Simulation summary

Compound & Space group & Functional & Share of sunlight that a flat surface absorbs [%] & Plasmonic quality −ε1/ε2 at 633 nm & Reflectance at 633 nm [%] & Transmittance of daylight through a film 10 nm thick [%] & Contrast of the reflectance between polarisations at 633 nm [points] & Ratio of the second-greatest to the greatest of the three principal plasma energies \\
\hline
CaPtCd & No. 62 & r2SCAN meta-GGA & 40 & 0.28 & 57 & 31 & 7 & 0.99 \\